{"formula": "ZrTiNbSb", "sg": "No. 139", "xc": "HSE06", "unit cell volume [Å³]": 310.6, "number of formula units Z": 4, "volume per atom [Å³]": 19.41}
{"formula": "CuGaSSe", "sg": "P-6m2", "xc": "PBE+D3(BJ)", "unit cell volume [Å³]": 161.5, "number of formula units Z": 2}
{"formula": "Zn2Si2Se3Te3", "sg": "No. 8", "xc": "PBE+D3(BJ)", "unit cell volume [Å³]": 505.2, "number of formula units Z": 2}
{"formula": "germanium selenide (GeSe)", "sg": "No. 186", "xc": "rVV10", "unit cell volume (4 atoms) [Å³]": 119.1, "volume per atom [Å³]": 29.77}
{"formula": "UAuP2", "sg": "I4/mmm", "xc": "PBEsol", "unit cell volume (16 atoms) [Å³]": 271.8, "volume per atom [Å³]": 16.99}
{"formula": "ZrCo2B2", "sg": "No. 139", "xc": "r2SCAN", "unit cell volume (Z = 2) [Å³]": 102.1}
{"formula": "TaNb5Bi6", "sg": "No. 8", "xc": "LDA", "unit cell volume (Z = 2) [Å³]": 527.8}
{"formula": "BaIn2", "sg": "No. 74", "xc": "r2SCAN", "unit cell volume [Å³]": 391.2, "number of atoms in the cell": 12}
{"formula": "CdZnTe2", "sg": "No. 160", "xc": "PET-OMAD-S+D3(BJ) (machine-learned potential)", "unit cell volume (hexagonal axes) [Å³]": 358.7, "number of formula units Z": 3, "volume per atom [Å³]": 29.89}
{"formula": "ScPbIO6", "sg": "P312", "xc": "PBEsol", "unit cell volume (9 atoms) [Å³]": 132.3}
{"formula": "Bi2TeSe2", "sg": "No. 12", "xc": "r2SCAN+D3(BJ)", "unit cell volume (Z = 4) [Å³]": 621.7, "volume per atom [Å³]": 31.08}
{"formula": "La2Ni2SiP", "sg": "No. 187", "xc": "HSE06", "unit cell volume (6 atoms) [Å³]": 118.6}
{"formula": "Cs5AuO2Se", "sg": "P4/mmm", "xc": "r2SCAN", "unit cell volume [Å³]": 339.8, "number of atoms in the cell": 9}
{"formula": "TmIr", "sg": "No. 221", "xc": "r2SCAN", "unit cell volume (2 atoms) [Å³]": 37.80}
{"formula": "LaRh2Ga2", "sg": "No. 129", "xc": "HSE06", "unit cell volume [Å³]": 187.8, "number of formula units Z": 2, "volume per atom [Å³]": 18.78}
{"formula": "Cu8Au", "sg": "No. 71", "xc": "EAM (force field)", "unit cell volume (Z = 2) [Å³]": 224.7}
{"formula": "RuPt", "sg": "No. 51", "xc": "r2SCAN", "unit cell volume [Å³]": 57.63, "number of formula units Z": 2}
{"formula": "Yb3CoSn6", "sg": "No. 63", "xc": "r2SCAN", "unit cell volume [Å³]": 969.6, "number of atoms in the cell": 40, "volume per atom [Å³]": 24.24}
{"formula": "lanthanum monotelluride (LaTe)", "sg": "No. 194", "xc": "r2SCAN+rVV10", "unit cell volume [Å³]": 135.6, "number of formula units Z": 2, "volume per atom [Å³]": 33.91}
{"formula": "Sb", "sg": "Imma", "xc": "HSE06+D3(BJ)", "unit cell volume [Å³]": 113.0, "number of atoms in the cell": 4}
{"formula": "Sr2PbS3", "sg": "No. 71", "xc": "r2SCAN+rVV10", "unit cell volume (Z = 2) [Å³]": 323.3}
{"formula": "RbCuBr3", "sg": "No. 221", "xc": "r2SCAN+rVV10", "unit cell volume [Å³]": 132.8, "number of formula units Z": 1}
{"formula": "Ti2CoCu", "sg": "No. 123", "xc": "PET-OMat-S (machine-learned potential)", "unit cell volume [Å³]": 55.27, "number of formula units Z": 1, "volume per atom [Å³]": 13.82}
{"formula": "wurtzite HgTe", "sg": "P63mc", "xc": "SCAN", "unit cell volume (Z = 2) [Å³]": 136.6, "volume per atom [Å³]": 34.15}
{"formula": "EuBe2(BO3)2", "sg": "No. 70", "xc": "r2SCAN", "unit cell volume [Å³]": 895.0, "number of atoms in the cell": 88}
{"formula": "Pu2C3-type yttrium sesquicarbide", "xc": "r2SCAN", "unit cell volume [Å³]": 560.0, "number of formula units Z": 8, "volume per atom [Å³]": 14.00}
{"formula": "Cu4TiTe4", "sg": "No. 111", "xc": "r2SCAN", "unit cell volume [Å³]": 218.0, "number of atoms in the cell": 9, "volume per atom [Å³]": 24.22}
{"formula": "YCuAl", "sg": "No. 189", "xc": "OFR2", "unit cell volume (9 atoms) [Å³]": 167.6}
{"formula": "Mg2Al4Ge5O18", "sg": "Cccm", "xc": "r2SCAN", "unit cell volume (Z = 4) [Å³]": 1713, "volume per atom [Å³]": 14.77}
{"formula": "InGeSbTe4", "sg": "I-4m2", "xc": "r2SCAN", "unit cell volume (14 atoms) [Å³]": 436.3}
{"formula": "MnGeF6", "sg": "No. 225", "xc": "r2SCAN+U", "unit cell volume [Å³]": 474.9, "number of formula units Z": 4}
{"formula": "LiCrTe2", "sg": "P-3m1", "xc": "PBEsol", "unit cell volume [Å³]": 88.69, "number of formula units Z": 1}